Computed values

RhSiTe₃ (R3̄)
functional: r2SCAN and r2SCAN+rVV10
highest infrared-active longitudinal optical mode frequency: 364 cm-1

Y₃LaO₆ (C2)
functional: DFT (r2SCAN)
highest infrared-active longitudinal optical mode frequency: 603 cm-1